Simulation summary

According to r2SCAN meta-GGA, CdO6Pb2Te in C2/c, monoclinic has a volume of the conventional unit cell (Z = 4) of 564.8 Å³.
According to HSE06 hybrid DFT, AsInTeZn in Pmn2_1, orthorhombic has a conventional cell volume of 230.0 Å³ and a number of formula units Z of 2.
According to DFT (PBEsol), cubic Laves phase CaPd2 has a unit-cell volume (24 atoms) of 440.2 Å³ and a volume per atom of 18.34 Å³.
At the SCAN level, YSc3InN5 in Imm2 shows a cell volume V (Z = 2) of 246.1 Å³.